Within r2SCAN, Ta$_2$NbN$_3$ [P$\bar{6}$] is found to have a K$_0$ of 313 GPa. Within r2SCAN, Li$_3$BP$_2$O$_8$ [P$\bar{1}$] is found to have a K$_0$ of 71 GPa. ordered Ge$_{0.5}$Si$_{0.5}$C [R3m] (-3.6% biaxial strain parallel to (11$\bar{2}$0)) was studied in PBEsol, where its K$_0$ equals 233 GPa. ThNiAl3 [I4mm] was studied in r2SCAN, where its K$_0$ equals 111 GPa. Within r2SCAN, Ba$_3$SrNb$_2$O$_9$ [P$\bar{3}$m1] is found to have a K$_0$ of 97 GPa. Within PBEsol, ScCd [Pm$\bar{3}$m] (lattice fixed to that of AgCd) is found to have a K$_0$ of 145 GPa. LuOsB$_2$ [Pnma] was studied in r2SCAN, where its K$_0$ equals 230 GPa. TiRu [Pm$\bar{3}$m] (lattice fixed to that of HfRu) was studied in SevenNet-0 (machine-learned potential), where its K$_0$ equals 107 GPa. Ag$_3$Pb [Pm$\bar{3}$m] was studied in PBEsol, where its K$_0$ equals 87 GPa. Within PBEsol, MgPb$_3$Se$_4$ [Pm$\bar{3}$m] is found to have a K$_0$ of 55 GPa. Within PET-OMAD-S (machine-learned potential), Sc$_4$Ni$_3$PdSb$_4$ [P$\bar{4}$3m] is found to have a K$_0$ of 105 GPa. Li2MoO4 [C2/c] was studied in r2SCAN, where its K$_0$ equals 18 GPa.